Calculated properties

- K3O8P2Sm (P2_1/m, monoclinic), O vacancy defect (Vac_O), site 2e at 0.94 0.25 0.9: r²SCAN with HSE06 band edges (remark: further charges may be stable; By its imaginary polar vibration the perfect crystal would distort at 0 K, and these numbers are for the undistorted form) spectral width of the emission at T = 300 K (e⁻ capture, initial q = +1) 0.93 eV
- Ba3Hf2O9Ti (P-3m1, trigonal): r²SCAN shifted to the HSE06 gap lowest photon energy with direct absorption coefficient α_dir ≥ 1 μm⁻¹ 4.39 eV, computed onset energy in excess of the band gap Eg 0.18 eV, lowest photon energy with direct absorption coefficient α_dir ≥ 10 μm⁻¹ 4.74 eV, direct absorption coefficient at 589 nm 0.00 per μm, photovoltaic efficiency limit of a 0.5 μm film from direct optical transitions 0.0 %